{"compound": "PuPbNa2Cl8", "space_group": "P2/m, #10", "method": "r²SCAN+rVV10", "unit cell volume [Å³]": 338.6, "number of atoms in the cell": 12}
{"compound": "Ag2In2S3O", "space_group": "Pm", "method": "DFT-PBEsol", "unit cell volume [Å³]": 159.8, "number of formula units Z": 1, "volume per atom [Å³]": 19.97}
{"compound": "HgZn3Mg4As4", "space_group": "P1, #1", "method": "SOGGA11", "unit cell volume [Å³]": 262.2, "number of formula units Z": 1, "volume per atom [Å³]": 21.85}
{"compound": "NaKGe2H6", "space_group": "Pm, #6", "method": "DFT (LDA)", "unit cell volume [Å³]": 134.1, "number of atoms in the cell": 10}